orthorhombic AgAu2GeSe4 (space group I222) | r2SCAN+rVV10 | energy above hull: 96 meV/atom | cohesive energy: 3.29 eV/atom | states at Fermi level: 0.69 per eV per atom | unenhanced Sommerfeld coefficient: 12.88 mJ/(mol K²) | density: 7.81 g/cm³ | formation energy with spin-orbit coupling: -0.074 eV/atom
Sc5As4Se (space group I4/m) | a learned potential, harmonic, on a structure that the potential relaxed and DFT didn't | ratio of the lowest phonon gap's upper edge to its lower (1 if there is no gap) by a learned potential: 1 | zero-point energy by a learned potential: 35.0 meV per atom | vibrational entropy at 298 K by a learned potential: 297 J/(mol K)
tetragonal ScPd9Al2 (space group P4/mmm) | r2SCAN | energy above hull: 30 meV/atom | cohesive energy: 4.70 eV/atom | states at Fermi level: 0.68 per eV per atom | unenhanced Sommerfeld coefficient: 19.1 mJ/(mol K²) | density: 9.81 g/cm³
monoclinic Mg2ZrO4 (space group C2/m) | r2SCAN | lowest optical phonon at the zone centre (negative if imaginary): 157.4 cm⁻¹ | mean linear thermal expansion coefficient at 300 K: 7.306 10⁻⁶/K | mean Grüneisen parameter at 300 K: 1.279 | heat capacity at constant pressure at 300 K: 130.62 J/(mol K) | entropy at 298.15 K: 116.13 J/(mol K)